Computed values

Within DFT-r2SCAN, a (100)-oriented slab of NiPtFe (thickness: approx. 8 Å, indexing: ordered cell, substitution: Co for outermost Fe) is found to have a net magnetization of 1.2 μB/atom.
Within DFT-r2SCAN, MnZnSe2 in P-4m2 is found to have a net magnetization of 0.0 μB/atom.
Within DFT-r2SCAN, Sc5Mg4 in I4/mmm is found to have a net magnetization of 0.0 μB/atom.
Within DFT-r2SCAN, hexagonal Sn3ZnLa5 in P63/mcm, #193 is found to have a net magnetization of 0.3 μB/atom.
Within DFT-r2SCAN, SrCa8Mg4 in I4/mmm is found to have a net magnetization of 0.0 μB/atom.
Within DFT-r2SCAN, trigonal Sn6AuTi10 in P-31m, #162 is found to have a net magnetization of 0.3 μB/atom.
tetragonal RhFe6Si in P4/mmm, #123 was studied in DFT-r2SCAN, where its net magnetization equals 2.1 μB/atom.
trigonal CuNi2Mn3 in P3m1, #156 was studied in DFT-PBEsol, where its net magnetization equals 0.1 μB/atom.
hexagonal Os2La in P63/mmc, #194 was studied in revPBE+D3, where its net magnetization equals 0.0 μB/atom.
monoclinic TiGaMgN3 in Cc, #9 was studied in DFT-r2SCAN, where its net magnetization equals 0.0 μB/atom.
Within DFT-r2SCAN, orthorhombic RuMn2 in Cmcm, #63 is found to have a net magnetization of 0.0 μB/atom.
Within DFT-r2SCAN, cubic Rh2MgSb in Fm-3m, #225 is found to have a net magnetization of 0.2 μB/atom.